{"compound": "NiGe", "space_group": "P6/mmm", "method": "r2SCAN+SOC", "DOS within ~0.2 eV of E_F [states/eV per atom]": 0.606}
{"compound": "MgAgScSe₃", "space_group": "Cm", "method": "mBEEF", "remark": "doubtful", "harmonic mean of the directional hole effective masses [m0]": 1.361}
{"compound": "Na₃Li₃In₂F₁₂", "space_group": "Ia-3d", "method": "r2SCAN", "rms atomic displacement of sodium per Cartesian direction at 0 K [Å]": 0.071, "rms atomic displacement of lithium per Cartesian direction at 0 K [Å]": 0.081, "rms atomic displacement of indium per Cartesian direction at 0 K [Å]": 0.038, "rms atomic displacement of fluorine per Cartesian direction at 0 K [Å]": 0.068}
{"compound": "K₃Ag(SCN)₄", "space_group": "P2₁/c", "method": "r2SCAN", "formation energy per atom [eV/atom]": -0.3}
{"compound": "Li₂SnCl₆", "space_group": "P-31m", "method": "r2SCAN+rVV10", "calculated bandgap energy [eV]": 3.5}
{"compound": "Ca(111) deposited on bixbyite-structured Sc₂O₃(110)", "method": "r2SCAN+rVV10", "equilibrium interfacial distance d_0 [Å]": 1.83}
{"compound": "TaCoCu4", "space_group": "F-43m", "system": "on the lattice of TaIrCu4", "method": "HSE06", "remark": "doubtful: the cells may be in different spin or electronic states, so their differences needn't come from the stated change", "DOS within ~0.2 eV of E_F [states/eV per atom]": 0.338}
{"compound": "Ni₅B₃", "space_group": "I4/mcm", "system": "(1 0 2) facet, NSP calculation", "method": "r2SCAN", "γ_surf [J m-2]": 2.2}
{"compound": "Au₇Zn₂Ga₂", "space_group": "Imm2", "system": "(0 1 0) facet, d_slab = 6.2 Å", "method": "HSE06", "remark": "doubtful: the k-mesh, or the interpolation on it, may be too coarse", "work function φ [eV]": 4.5}
{"compound": "monoclinic HfO2", "space_group": "P21/c", "system": "Si on Hf's site next to Y on Hf's site", "method": "PBE0", "remark": "the host may rearrange around Si_Hf–Y_Hf(+1)", "(2+/+) level relative to the valence band maximum [eV]": 0.58, "(+/0) level relative to the valence band maximum [eV]": 0.72}
{"compound": "CaMg9Zn3", "space_group": "C2/m", "method": "r2SCAN", "ε_2 at 0.5 eV excluding the intraband (Drude) term": 147, "ε_2 at 0.75 eV excluding the intraband (Drude) term": 76, "ε_2 at 1 eV excluding the intraband (Drude) term": 59, "ε_2 at 1.25 eV excluding the intraband (Drude) term": 44, "ε_2 at 1.5 eV excluding the intraband (Drude) term": 32, "ε_2 at 2 eV excluding the intraband (Drude) term": 17}
{"compound": "Ca₂AuZn₃", "space_group": "Cm", "method": "r2SCAN", "shear modulus of elasticity [GPa]": 22.5, "Young's modulus [GPa]": 59.7, "Poisson ratio (ν)": 0.33, "calculated density [g/cm³]": 6.27, "bulk modulus B [GPa]": 57.0, "A_U": 0.61}
{"compound": "In₂SnTe", "space_group": "I-42d", "system": "neutral vacancy on the indium sublattice", "method": "r2SCAN+rVV10", "change in total supercell magnetisation on introducing a vacancy [Bohr magnetons]": 0.00}
{"compound": "SrCaCu", "space_group": "Cmcm", "method": "r2SCAN", "ΔE_hull [meV atom⁻¹]": 16, "atomisation energy per atom [eV/atom]": 2.65, "calculated density [g/cm³]": 3.12}
{"compound": "CsRh₅S₈", "space_group": "C2/m", "method": "r2SCAN", "volume per atom [Å³ per atom]": 19}
{"compound": "MnAl₃", "space_group": "I4/mmm", "system": "(0 0 1) facet, terminated by 2 Al over MnAl and, on the other side, terminated by MnAl over 2 Al", "method": "r2SCAN", "average surface formation energy [J m-2]": 1.43, "mean surface stress (f_xx + f_yy)/2 (tension positive) [N/m]": 1.9}